First-principles data

r²SCAN gives the (10-11) face of HfZrN2 (P6_3/mmc, No. 194) (terminated by a half layer of Hf over Zr) an outer atoms move out from slab middle (Hf) of -0.21 Å.

r²SCAN gives the (101) face of Cu2CoSiS4 (I-42m, No. 121) (terminated by a half layer of Co over S) an outer atoms move out from slab middle (Co) of -2.03 Å.

r²SCAN predicts that the (001) face of BaSn (Cmcm, No. 63) (terminated by BaSn over BaSn) has an outer atoms move out from slab middle (Ba) of 0.23 Å and an outer atoms move out from slab middle (Sn) of 0.00 Å.

r²SCAN predicts that the (101) face of Hf2In (I4/mmm, No. 139) (terminated by a half layer of In over Hf) has an outer atoms move out from slab middle (In) of -0.09 Å.

r2SCAN+rVV10 gives the (0001) face of AsSe (P-3m1, No. 164) (terminated by Se over As, Se, As, Se and As) an outer atoms move out from slab middle (Se) of 0.00 Å.

r2SCAN+U gives the (01-12) face of MnTi4(PO4)6 (R-3, No. 148) (terminated by P over 2 O) an outer atoms move out from slab middle (P) of -0.28 Å.

r²SCAN predicts that the (100) face of BaBi2F8 (C2/m, No. 12) (terminated by 2 F over F) has an outer atoms move out from slab middle (F) of -0.13 Å.

r²SCAN gives the (112) surface of Ag6SiO4(SO4) (I41/amd) (ending in Ag over AgO) an outer atoms move out from slab middle (Ag) of -0.47 Å.